{"formula": "Hf-In-Al compound Hf₅In₄Al", "sg": "P4/mmm", "xc": "r2SCAN meta-GGA", "states at the Fermi level per eV per atom of its element (Hf 5d)": 0.85, "states at the Fermi level per eV per atom of its element (In 5s)": 0.022, "states at the Fermi level per eV per atom of its element (In 5p)": 0.17, "states at the Fermi level per eV per atom of its element (Al 3p)": 0.19}
{"formula": "YRh₄P₂ (yttrium rhodium phosphide)", "sg": "P4₂/mnm", "xc": "r2SCAN meta-GGA", "states at the Fermi level per eV per atom of its element (Y 4d)": 0.37, "states at the Fermi level per eV per atom of its element (Rh 4d)": 0.72, "states at the Fermi level per eV per atom of its element (P 3p)": 0.27}
{"formula": "ErAgSi (erbium silver silicide)", "sg": "P-62m", "xc": "r2SCAN meta-GGA", "states at the Fermi level per eV per atom of its element (Er 5d)": 0.23, "states at the Fermi level per eV per atom of its element (Ag 4d)": 0.023, "states at the Fermi level per eV per atom of its element (Si 3p)": 0.10}
{"formula": "Ag2GaAl", "sg": "R3m", "xc": "r2SCAN meta-GGA", "states at the Fermi level per eV per atom of its element (Ag 4d)": 0.058, "states at the Fermi level per eV per atom of its element (Ga 4s)": 0.15, "states at the Fermi level per eV per atom of its element (Ga 4p)": 0.29, "states at the Fermi level per eV per atom of its element (Al 3p)": 0.30}
{"formula": "Sc2RuCu2", "sg": "I4/mmm", "xc": "r2SCAN meta-GGA", "states at the Fermi level per eV per atom of its element (Sc 3d)": 0.50, "states at the Fermi level per eV per atom of its element (Ru 4d)": 0.22, "states at the Fermi level per eV per atom of its element (Cu 3d)": 0.051}
{"formula": "La-Ni-Ga compound La₅Ni₂Ga", "sg": "I4/mcm", "xc": "r2SCAN meta-GGA", "states at the Fermi level per eV per atom of its element (La 5d)": 0.70, "states at the Fermi level per eV per atom of its element (La 4f)": 0.075, "states at the Fermi level per eV per atom of its element (Ni 3d)": 0.24, "states at the Fermi level per eV per atom of its element (Ga 4s)": 0.024, "states at the Fermi level per eV per atom of its element (Ga 4p)": 0.42}
{"formula": "Y6Ge2As3Te", "sg": "C2/m", "xc": "r2SCAN+rVV10", "states at the Fermi level per eV per atom of its element (Te 5p)": 0.084}
{"formula": "La₃Ga₃Ge (lanthanum gallium germanide)", "sg": "Imm2", "xc": "r2SCAN meta-GGA", "states at the Fermi level per eV per atom of its element (La 5d)": 0.93, "states at the Fermi level per eV per atom of its element (La 4f)": 0.068, "states at the Fermi level per eV per atom of its element (Ga 4s)": 0.013, "states at the Fermi level per eV per atom of its element (Ga 4p)": 0.28, "states at the Fermi level per eV per atom of its element (Ge 4s)": 0.010, "states at the Fermi level per eV per atom of its element (Ge 4p)": 0.14}